First-principles data

1. Ag1 Ga1 Mg2 S4 (No. 31), start: r²SCAN, carriers: holes: G0W0@r2SCAN single-shot GW effective mass of holes in the lightest direction 1.74 m₀, one-shot GW effective mass of holes in the heaviest direction 4.25 m₀, assured DOS mass m_d* for holes from G₀W₀ 4.21 m₀, hole complexity factor (G0W0) 4.0, assured Fermi surface complexity factor for holes from G0W0 1.9